r2SCAN meta-GGA gives delafossite CuInO₂ a gap slope with pressure of 25.9 meV/GPa, a theoretical gap slope with log volume of -3.45 eV, a theoretical least direct gap slope with log volume of -4.01 eV and a hydrostatic bulk modulus of 133 GPa.

r2SCAN meta-GGA gives Sr3InAlO6 (space group R-3c) a gap slope with pressure of 46.3 meV/GPa, a theoretical gap slope with log volume of -5.66 eV, a theoretical least direct gap slope with log volume of -5.05 eV and a hydrostatic bulk modulus of 122 GPa.

r2SCAN meta-GGA predicts that Ca₄Mg₄Fe₃H₂₂ (space group P-43m) has a gap slope with pressure of 16.6 meV/GPa, a theoretical gap slope with log volume of -1.09 eV, a theoretical least direct gap slope with log volume of -1.09 eV and a hydrostatic bulk modulus of 65.9 GPa.

r2SCAN meta-GGA gives CsLi₂(SH)₃ (space group P2₁/m) a gap slope with pressure of 0.4 meV/GPa, a theoretical gap slope with log volume of -0.01 eV, a theoretical least direct gap slope with log volume of -0.07 eV and a hydrostatic bulk modulus of 13.4 GPa.

r²SCAN+rVV10 gives Cd₂TeSe (space group P3m1) a gap slope with pressure of 29.6 meV/GPa, a theoretical gap slope with log volume of -1.40 eV, a theoretical least direct gap slope with log volume of -1.40 eV and a hydrostatic bulk modulus of 47.2 GPa.

r2SCAN meta-GGA gives PbLa₃VO₈ (space group Cmcm) a gap slope with pressure of -36.8 meV/GPa, a theoretical gap slope with log volume of 3.51 eV and a hydrostatic bulk modulus of 95.5 GPa.

r2SCAN meta-GGA gives ZnAlON (space group Pmc21) a gap slope with pressure of 26.3 meV/GPa, a theoretical gap slope with log volume of -4.53 eV, a theoretical least direct gap slope with log volume of -4.87 eV and a hydrostatic bulk modulus of 172 GPa.

r²SCAN+U gives Mg₂CrV₃O₈ (space group R-3) a gap slope with pressure of -8.7 meV/GPa, a theoretical gap slope with log volume of 1.57 eV, a theoretical least direct gap slope with log volume of 1.16 eV, a log moment slope with log volume of 0.20 and a hydrostatic bulk modulus of 180 GPa.